{"formula": "AuAg4In", "sg": "P-1", "xc": "PET-MAD-S 1.6 (machine-learned potential)", "unit cell volume [Å³]": 108.8, "number of atoms in the cell": 6}
{"formula": "LiLaRhO4", "sg": "I4/mcm", "xc": "DFT (r2SCAN)", "unit cell volume (28 atoms) [Å³]": 366.5, "volume per atom [Å³]": 13.09}
{"formula": "BaV6O11", "sg": "P6_3/mmc", "xc": "rVV10", "unit cell volume [Å³]": 397.1, "number of atoms in the cell": 36}
{"formula": "Al4PAs3", "sg": "P-4m2", "xc": "PET-OMAD-S (machine-learned potential)", "unit cell volume [Å³]": 178.0, "number of formula units Z": 1, "volume per atom [Å³]": 22.25}
{"formula": "AuAlNCl", "sg": "R3m", "xc": "vdW-DF-cx", "unit cell volume (hexagonal axes) [Å³]": 230.7, "number of atoms in the cell": 12}
{"formula": "C14H8N2O8", "sg": "P-1", "xc": "r²SCAN+rVV10", "unit cell volume [Å³]": 309.8, "number of formula units Z": 1}
{"formula": "LiGaO2", "sg": "Pna21", "xc": "r²SCANh", "unit cell volume (Z = 4) [Å³]": 170.2}
{"formula": "Y2MgCoO6", "sg": "R-3", "xc": "r²SCAN+U", "unit cell volume (hexagonal axes) [Å³]": 319.5, "number of formula units Z": 3}
{"formula": "CaMgS2", "sg": "R-3m", "xc": "DFT (LDA)", "unit cell volume (hexagonal axes, 12 atoms) [Å³]": 230.1, "volume per atom [Å³]": 19.17}
{"formula": "Ru4Ir", "sg": "P-3m1", "xc": "DFT-PBE", "unit cell volume (10 atoms) [Å³]": 139.1}
{"formula": "RuPd2NiGe2", "sg": "P-4m2", "xc": "DFT (r2SCAN)", "unit cell volume [Å³]": 86.41, "number of formula units Z": 1}
{"formula": "In4Ga3As3Sb4", "sg": "Cm", "xc": "PET-OMat-S (machine-learned potential)", "unit cell volume (28 atoms) [Å³]": 858.4}